Simulation summary

BaScSe$_3$ in No. 12 | r2SCAN+rVV10 shifted to the HSE06 gap | theoretical optical absorption onset relative to E$_g$ 0.35 eV | E$_{onset}$ (direct absorption, α = 10/μm) 2.75 eV | direct absorption coefficient at 589 nm 0.00 per μm | maximum theoretical PV efficiency for a 0.5-micrometer-thick absorber (direct absorption only) 8.5 %
La$_8$NiAl$_2$ in No. 12 | r2SCAN | bulk resistivity times mean free path along the axis where the product is largest 30.7 ×10⁻¹⁶ Ω m²
Al3GaTiO8 in Cm | r2SCAN (remark: doubtful) | reciprocal of the direction-averaged inverse hole effective mass 3.807 m0
Cu$_2$HgSiTe$_4$ (001)/HgI$_2$ (001) interface | r2SCAN+rVV10 with HSE06 band edges | valence band lineup (film measured from the substrate) 1.69 eV | conduction band lineup (film measured from the substrate) 0.612 eV
Cu$_3$Si$_3$B$_2$ in No. 1, treated as non-magnetic | r2SCAN | atomic volume 12.8 Å³ per atom
YCrNpO$_6$ in No. 163 | r2SCAN shifted to the HSE06 gap | E$_{onset}$ (direct absorption, α = 1/μm) 3.10 eV | theoretical optical absorption onset relative to E$_g$ 0.16 eV | E$_{onset}$ (direct absorption, α = 10/μm) 3.35 eV | direct absorption coefficient at 589 nm 0.00 per μm | maximum theoretical PV efficiency for a 0.5-micrometer-thick absorber (direct absorption only) 3.4 %
AgGa$_2$Al$_3$ in No. 12 | r2SCAN | C$_{46}$ 1.2 GPa
CrCoB in No. 69, neutral Cr monovacancy ($\mathrm{V_{Cr}}$), 36-atom supercell, referenced to the pure elements | MACE-MPA-0 (machine-learned potential) | defect formation energy 1.81 eV
PbSe (110)/Ga$_2$AsP (112) [zincblende (110)] interface | r2SCAN+rVV10 with HSE06 band edges | conduction band lineup (film measured from the substrate) -1.27 eV
EuH2 in Pnma | r2SCAN | √⟨u²⟩ per Cartesian component for Eu at 0 K 0.037 Å | √⟨u²⟩ per Cartesian component for H at 0 K 0.146 Å
ZnCl$_2$ (010)/InGaSb$_2$ (001) [zincblende (100)] interface | r2SCAN+rVV10 with HSE06 band edges | valence band lineup (film measured from the substrate) -3.59 eV | conduction band lineup (film measured from the substrate) 1.86 eV
Mg$_2$Ag$_7$Sn$_2$ in No. 12 | r2SCAN | ε$_2$^inter(0.5 eV) 68 | ε$_2$^inter(0.75 eV) 44 | ε$_2$^inter(1 eV) 39 | ε$_2$^inter(1.25 eV) 32 | ε$_2$^inter(1.5 eV) 24 | ε$_2$^inter(2 eV) 19
ordered SnS$_{1.2}$Te$_{0.8}$ in No. 156, -0.8% isotropic strain within the (0001) plane | TM | N(E) within ~0.4 eV of E$_F$ 0.291 states/eV per atom
MgFePd$_6$ in No. 107 | PBEsol | magnetic moment per atom 0.57 Bohr magnetons per atom
M-fergusonite SmTaO$_4$ | r2SCAN shifted to the HSE06 gap (remark: 4f levels left out) | E$_{onset}$ (direct absorption, α = 1/μm) 5.97 eV | theoretical optical absorption onset relative to E$_g$ 0.27 eV | E$_{onset}$ (direct absorption, α = 10/μm) 6.27 eV | direct absorption coefficient at 589 nm 0.00 per μm | maximum theoretical PV efficiency for a 0.5-micrometer-thick absorber (direct absorption only) 0.0 %
AgGeTeSe in P4mm | r2SCAN+rVV10 | occupied Te 5s band centre relative to E$_F$ -11.48 eV | number of electrons in occupied 5p states per Te atom 4.1 | occupied Te 5p band centre relative to E$_F$ -3.16 eV | number of electrons in occupied 4p states per Se atom 4.6 | occupied Se 4p band centre relative to E$_F$ -3.08 eV
GaAlF6 in R-3, (01-12) surface, ending in F over 2 F | r2SCAN | filled surface-state position with respect to the VB maximum 2.16 eV | E$_{CBM}$ − E$_{SS}$ (lowest unoccupied surface state) 0.24 eV | mean in-plane tensile surface stress 0.6 N/m
Ti4SnC2As in P-6m2 | r2SCAN | real part of the dielectric function at 633 nm 2.2 | imaginary relative permittivity (2nk) at 633 nm 15
Ba$_3$Si$_2$B$_6$O$_{16}$ in No. 2, P at the Si position ($\mathrm{P_{Si}}$), growth conditions giving the lowest defect formation energy | r2SCAN with HSE06 band edges (remark: further charges may be stable) | ΔH$_f$ (E$_F$ = E$_{VBM}$ + E$_g$/2) 1.00 eV
MnSnF$_6$ in No. 2 | HSE06 (remark: not the ground state) | theoretical E$_{gap}$ 3.95 eV
IrPd$_{12}$Pt$_3$ in No. 123 | r2SCAN | magnetic moment per atom 0.24 Bohr magnetons per atom
NaNbS$_2$ in No. 194, electrons as charge carriers | r2SCAN+SOC (remark: The undoped crystal's own electrons and holes change the coefficient by 10 μV/K or more up to 10¹⁹ per cm³ at 900 K, and the second set's often at heavier doping and lower temperature too. Those values hang on the gap, and on giving electrons and holes the same relaxation time. r2SCAN usually makes a gap too narrow. HSE06 gives these bands a gap of 1.12 eV) | maximum power factor per unit relaxation time (PF/τ) at 600 K 58 ×10¹⁰ W/(m K² s) | maximum power factor per unit relaxation time (PF/τ) at 900 K 87 ×10¹⁰ W/(m K² s)
telluronevskite (Bi$_3$TeSe$_2$) | HSE06 | theoretical E$_{gap}$ 0.00 eV
ZrNb$_5$N$_6$ in No. 155 | PBEsol | N(E) within ~0.4 eV of E$_F$ 0.304 states/eV per atom